| crystal | symmetry | system | functional | result |
|---|---|---|---|---|
| Ti3SnO8 | P2 | for T = 300 K | r2SCAN meta-GGA | κ_ph ∥ a 8.1 W/mK; lattice thermal conductivity along the b axis 5.6 W/mK; κ_L,c 9.5 W/mK |
| Mg2Sn2As3P | C2 | for T = 600 K | r2SCAN+rVV10 | lattice component of thermal conductivity (κ_l) 5.4 W/mK; isotope-pure lattice thermal conductivity (LTC) 5.5 W/mK; polycrystalline lattice thermal conductivity (100 nm grain size) 2.8 W/mK; phonon thermal diffusivity D_ph 3.6 mm²/s; volumetric specific heat at constant volume 1.52 MJ/(m³ K); anharmonic linewidth/frequency (heat-capacity-weighted, %) 2.2 |